Os₂RbCsO₈ (space group C2/m, no. 12)
functional: r2SCAN+rVV10
density of states effective mass for electrons: 5.0 m₀
conduction band effective density of states Nc at 300 K: 2.8e+20 cm⁻³
separation between the lowest conduction band and the next one of the same spin: 0.00 eV
energy separation to the opposite-spin conduction band minimum: 0.33 eV
hole eff. mass: 11 m₀
DOS effective mass m*_DOS (holes): 8.8 m₀

Ga₉CoCe₂Ge₂ (space group P4/nmm, no. 129)
functional: r²SCAN
number of electrons in occupied 4s states per Ga atom: 1.1
band center ε_4s − EF of occupied Ga states: -6.40 eV
number of electrons in occupied 4p states per Ga atom: 2.0
band center ε_4p − EF of occupied Ga states: -3.47 eV
number of electrons in occupied 4s states per Ge atom: 1.3
band center ε_4s − EF of occupied Ge states: -8.35 eV

HfRhCoIn (space group I-4m2), Ni substituting for Co, 1 in 8
functional: PBEsol+DMFT
maximum dynamically screened moment of a d shell in the paramagnetic state: 0.716 μ_B
maximum short-time (τ = 0) d-shell moment: 1.533 μ_B

Bi₃Ba₄ (space group I4̄3d, no. 220)
functional: r2SCAN+rVV10
formation enthalpy: -1.17 eV/atom